Simulation summary

* Bi3TeCl7 (P3m1): r2SCAN+rVV10 field gradient Vzz (Bi) -50.1 ×10²¹ V/m², field gradient's asymmetry (Bi) 0.02, quadrupole coupling size (Bi) 512 MHz, highest NQR line (Bi) 85.3 MHz, field gradient Vzz (Te) 6.41 ×10²¹ V/m², field gradient's asymmetry (Te) 0.00
* La2PdAg3 (Pmm2): r²SCAN field gradient Vzz (Pd) 9.03 ×10²¹ V/m², field gradient's asymmetry (Pd) 0.69, quadrupole coupling size (Pd) 144 MHz, highest NQR line (Pd) 40.1 MHz
* AgMn3O8 (C2/m): r2SCAN+U field gradient Vzz (Ag) 3.48 ×10²¹ V/m², field gradient's asymmetry (Ag) 0.29
* La2Pt3AlSi4 (P-4m2): r²SCAN field gradient Vzz (La) 5.46 ×10²¹ V/m², field gradient's asymmetry (La) 0.55, quadrupole coupling size (La) 27.2 MHz, highest NQR line (La) 5.64 MHz, field gradient Vzz (Al) -2.32 ×10²¹ V/m², field gradient's asymmetry (Al) 0.00
* SnF4 (Cmmm): r2SCAN+rVV10 field gradient Vzz (Sn) -23.3 ×10²¹ V/m², field gradient's asymmetry (Sn) 0.89
* YZrSb2 (R-3m): r2SCAN+rVV10 field gradient Vzz (Y) 1.00 ×10²¹ V/m², field gradient's asymmetry (Y) 0.00, field gradient Vzz (Zr) -1.78 ×10²¹ V/m², field gradient's asymmetry (Zr) 0.00, quadrupole coupling size (Zr) 7.58 MHz, highest NQR line (Zr) 2.27 MHz
* La3Rh2Ga3 (P-62m): r²SCAN field gradient Vzz (Ga) -8.62 ×10²¹ V/m², field gradient's asymmetry (Ga) 0.18, quadrupole coupling size (Ga) 35.6 MHz, highest NQR line (Ga) 17.9 MHz
* PbPaUS6 (P-31c): r2SCAN+rVV10 field gradient Vzz (Pb) -0.084 ×10²¹ V/m², field gradient's asymmetry (Pb) 0.00, field gradient Vzz (S) 2.81 ×10²¹ V/m², field gradient's asymmetry (S) 0.26, quadrupole coupling size (S) 4.72 MHz, highest NQR line (S) 2.39 MHz
* magnesium hafnate (MgHfO3) (Cmcm): r²SCAN field gradient Vzz (Hf) 14.8 ×10²¹ V/m², field gradient's asymmetry (Hf) 0.42, quadrupole coupling size (Hf) 1209 MHz, highest NQR line (Hf) 254 MHz
* La5CoBi2 (Pbam): r2SCAN+rVV10 field gradient Vzz (Co) 15.3 ×10²¹ V/m², field gradient's asymmetry (Co) 0.25, quadrupole coupling size (Co) 155 MHz, highest NQR line (Co) 33.1 MHz, field gradient Vzz (Bi) 9.31 ×10²¹ V/m², field gradient's asymmetry (Bi) 0.65
* Ag2H2P2O7 (Fddd): r²SCAN field gradient Vzz (Ag) 3.66 ×10²¹ V/m², field gradient's asymmetry (Ag) 0.95, field gradient Vzz (P) 4.89 ×10²¹ V/m², field gradient's asymmetry (P) 0.47
* Ca6Ag5Bi (Immm): r²SCAN field gradient Vzz (Bi) -6.01 ×10²¹ V/m², field gradient's asymmetry (Bi) 0.52, quadrupole coupling size (Bi) 61.3 MHz, highest NQR line (Bi) 9.99 MHz
* Nb3Ga2C (P4132): r²SCAN field gradient Vzz (Nb) -17.4 ×10²¹ V/m², field gradient's asymmetry (Nb) 0.79, quadrupole coupling size (Nb) 135 MHz, highest NQR line (Nb) 21.3 MHz, field gradient Vzz (Ga) -5.33 ×10²¹ V/m², field gradient's asymmetry (Ga) 0.00
* ScTaPd6 (P4/mmm): r²SCAN field gradient Vzz (Sc) 0.35 ×10²¹ V/m², field gradient's asymmetry (Sc) 0.00, quadrupole coupling size (Sc) 1.86 MHz, highest NQR line (Sc) 0.398 MHz
* C6H8Cl2O4Pb2 (P21/c): r2SCAN+rVV10 field gradient Vzz (Pb) 15.0 ×10²¹ V/m², field gradient's asymmetry (Pb) 0.30, field gradient Vzz (Cl) -2.78 ×10²¹ V/m², field gradient's asymmetry (Cl) 0.52, quadrupole coupling size (Cl) 5.50 MHz, highest NQR line (Cl) 2.87 MHz
* ordered LaCu2As0.5P1.5 (P-4m2): r²SCAN field gradient Vzz (La) 0.93 ×10²¹ V/m², field gradient's asymmetry (La) 0.17, quadrupole coupling size (La) 4.65 MHz, highest NQR line (La) 0.994 MHz, field gradient Vzz (As) -14.4 ×10²¹ V/m², field gradient's asymmetry (As) 0.00
* PdAu2Ga8 (C2/m): r²SCAN field gradient Vzz (Pd) -1.25 ×10²¹ V/m², quadrupole coupling size (Pd) 19.9 MHz, highest NQR line (Pd) 5.91 MHz
* LaPtTl (P-62m): r²SCAN field gradient Vzz (La) -1.03 ×10²¹ V/m², quadrupole coupling size (La) 5.13 MHz, highest NQR line (La) 1.09 MHz, field gradient Vzz (Tl) -3.89 ×10²¹ V/m², field gradient's asymmetry (Tl) 0.87
* K3InCl4 (Cmmm): r2SCAN+rVV10 field gradient Vzz (In) 0.36 ×10²¹ V/m², field gradient's asymmetry (In) 0.73, quadrupole coupling size (In) 6.77 MHz, highest NQR line (In) 1.08 MHz
* SrFeAuP (P4/nmm): r²SCAN field gradient Vzz (P) 0.48 ×10²¹ V/m²
* EuB12H12 (P31c): r²SCAN field gradient Vzz (Eu) -4.84 ×10²¹ V/m², field gradient's asymmetry (Eu) 0.00, quadrupole coupling size (Eu) 106 MHz, highest NQR line (Eu) 31.7 MHz
* La3AgSiSe7 (P63): r²SCAN field gradient Vzz (Ag) 15.3 ×10²¹ V/m², field gradient's asymmetry (Ag) 0.00, field gradient Vzz (La) -6.71 ×10²¹ V/m², field gradient's asymmetry (La) 0.83, quadrupole coupling size (La) 33.4 MHz, highest NQR line (La) 6.64 MHz
* TiTa2AlC2 (P63/mmc): r²SCAN field gradient Vzz (C) 0.36 ×10²¹ V/m², field gradient's asymmetry (C) 0.00
* Ba2PdPtGa6 (R-3m): r²SCAN field gradient Vzz (Ga) -7.83 ×10²¹ V/m², field gradient's asymmetry (Ga) 0.92, quadrupole coupling size (Ga) 32.4 MHz, highest NQR line (Ga) 18.3 MHz
* TlInThCl6 (P-31c): r2SCAN+rVV10 field gradient Vzz (Th) 11.3 ×10²¹ V/m², field gradient's asymmetry (Th) 0.00, quadrupole coupling size (Th) 851 MHz, highest NQR line (Th) 255 MHz, field gradient Vzz (Cl) -3.28 ×10²¹ V/m², field gradient's asymmetry (Cl) 0.51
* Er3Ni6Si2 (Im-3m): r²SCAN field gradient Vzz (Ni) 1.98 ×10²¹ V/m², field gradient's asymmetry (Ni) 0.42, quadrupole coupling size (Ni) 7.76 MHz, highest NQR line (Ni) 3.99 MHz, field gradient Vzz (Si) -0.18 ×10²¹ V/m², field gradient's asymmetry (Si) 0.00
* C16H17NO3S2 (P-1): r2SCAN+rVV10 field gradient Vzz (N) -7.46 ×10²¹ V/m², field gradient's asymmetry (N) 0.02, quadrupole coupling size (N) 3.69 MHz, highest NQR line (N) 2.79 MHz
* Ag5OF4 (I4/m): r²SCAN field gradient Vzz (O) -3.60 ×10²¹ V/m², field gradient's asymmetry (O) 0.00, quadrupole coupling size (O) 2.23 MHz, highest NQR line (O) 0.669 MHz, field gradient Vzz (F) 1.95 ×10²¹ V/m², field gradient's asymmetry (F) 0.93
* CaMg2Ga10 (Fmmm): r²SCAN field gradient Vzz (Ca) 1.46 ×10²¹ V/m², field gradient's asymmetry (Ca) 0.49, quadrupole coupling size (Ca) 1.44 MHz, highest NQR line (Ca) 0.301 MHz, field gradient Vzz (Mg) 0.25 ×10²¹ V/m², field gradient's asymmetry (Mg) 0.52
* CaCu2Al2 (I4/mmm): r²SCAN field gradient Vzz (Ca) -0.36 ×10²¹ V/m², field gradient's asymmetry (Ca) 0.00, quadrupole coupling size (Ca) 0.357 MHz, highest NQR line (Ca) 0.077 MHz, field gradient Vzz (Cu) 1.16 ×10²¹ V/m², field gradient's asymmetry (Cu) 0.00
* Hf5N4 (I4/m): r²SCAN field gradient Vzz (N) -0.70 ×10²¹ V/m², field gradient's asymmetry (N) 0.73, quadrupole coupling size (N) 0.345 MHz, highest NQR line (N) 0.322 MHz
* CaLaMg4Ir2 (Amm2): r²SCAN field gradient Vzz (Ca) 3.56 ×10²¹ V/m², field gradient's asymmetry (Ca) 0.91, quadrupole coupling size (Ca) 3.52 MHz, highest NQR line (Ca) 0.686 MHz, field gradient Vzz (La) 8.38 ×10²¹ V/m²